Simulation summary

rock-salt CdO
functional: rev-vdW-DF2
remark: the same as its TO mode, since it is a metal in this method
LO phonon at Γ: 250 cm⁻¹
lab value: zone-centre LO phonon = 527 cm⁻¹ (cubic)